With GGA-PBE, we obtain for α-gallium oxide (space group R-3c) a volume of the conventional unit cell (hexagonal axes) of 301.8 Å³, a number of formula units Z of 6 and a volume per atom of 10.06 Å³.
With SCAN, we obtain for B1 lanthanum monotelluride a volume of the unit cell of 272.2 Å³ and a number of atoms in the cell of 8.
With r2SCAN+rVV10, we obtain for hexagonal Ti3Fe2Ga3 (space group P-62m) a unit-cell volume (8 atoms) of 112.6 Å³.
With CHGNet 0.3.0 (machine-learned potential), we obtain for trigonal Cs2LiCrBr6 (space group P-3m1) a unit cell volume (Z = 1) of 334.0 Å³.
Calculations on tetragonal HfNb2CN2 (space group I4mm) with r2SCAN+D3(BJ)+SOC yield a unit cell volume (Z = 2) of 134.0 Å³.
With GGA-PBEsol, we obtain for orthorhombic Cu3NiTe2Se2 (space group Cmm2) a volume of the unit cell of 330.5 Å³ and a number of atoms in the cell of 16.
With PET-MAD-S 1.6 (machine-learned potential), we obtain for rhombohedral Al4Zr2C5 (space group R-3m) a volume of the unit cell (hexagonal axes) of 397.9 Å³ and a number of atoms in the cell of 33.
With LDA, we obtain for trigonal SrAg2Se2 (space group P-3m1) a cell volume V of 113.9 Å³ and a number of formula units Z of 1.
With r2SCAN+rVV10, we obtain for monoclinic CsK4Bi4 (space group C2/m) a cell volume of 771.8 Å³, a number of atoms in the cell of 18 and a volume per atom of 42.88 Å³.
Calculations on hexagonal In2CN2O2 (space group P6_3/mmc) with HSE yield a unit cell volume (Z = 2) of 174.8 Å³.
Calculations on rock-salt calcium telluride (space group Fm-3m) with GGA-PBEsol yield a unit cell volume (8 atoms) of 249.7 Å³.
With r²SCAN, we obtain for MgFePdPt (space group Pmm2) a unit cell volume (Z = 4) of 235.7 Å³ and a volume per atom of 14.73 Å³.
With r²SCAN, we obtain for tetragonal BaFe4Ge4 (space group P4/mmm) a volume of the unit cell (Z = 1) of 191.2 Å³ and a volume per atom of 21.25 Å³.
Calculations on monoclinic CuAlW2O8 (space group P2) with MACE-MPA-0 (machine-learned potential) yield a conventional cell volume (Z = 1) of 132.6 Å³ and a volume per atom of 11.05 Å³.
Calculations on monoclinic Li2RaZn2O4 (space group C2/m) with GGA-PBEsol yield a unit cell volume of 220.1 Å³ and a number of formula units Z of 2.
With vdW-DF-cx, we obtain for wurtzite-stannite Cu2CdGeS4 (space group Pmn21) a cell volume V of 313.6 Å³ and a number of formula units Z of 2.